- layered lithium chromium oxide [R-3m]: r²SCAN+U unit-cell volume (hexagonal axes) 104.8 Å³, number of formula units Z 3
- Al5NiPt3 [P3m1]: r2SCAN unit-cell volume 150.3 Å³, number of atoms in the cell 9
- Mn5Ge3 [P63/mcm]: r2SCAN unit-cell volume 224.0 Å³, number of formula units Z 2
- NbRhTa2 [P4/mmm]: r2SCAN unit-cell volume 66.95 Å³, number of formula units Z 1
- 2H-silver: PET-OMAD-S (machine-learned potential) unit-cell volume 33.28 Å³, number of atoms in the cell 2
- FInO3Sr2 [P4/nmm]: PBEsol unit-cell volume 218.1 Å³, number of formula units Z 2
- TaW [Cmmm]: EAM (force field) unit-cell volume (4 atoms) 67.06 Å³
- MgCd3SeTe3 [Pm]: optB88-vdW unit-cell volume 273.8 Å³, number of formula units Z 1
- As2BaF8 [C2/m]: rev-vdW-DF2 unit-cell volume (22 atoms) 334.4 Å³
- cubic perovskite BaNbO3 [Pm-3m]: PET-OMAD-S (machine-learned potential) unit-cell volume 67.90 Å³, number of formula units Z 1, volume per atom 13.58 Å³
- Zn2Ti2SnO7 [Cmcm]: r2SCAN unit-cell volume 653.3 Å³, number of atoms in the cell 48, volume per atom 13.61 Å³
- BaClNSr [R3m]: SevenNet-l3i5 (machine-learned potential) unit-cell volume (hexagonal axes) 311.4 Å³, number of formula units Z 3, volume per atom 25.95 Å³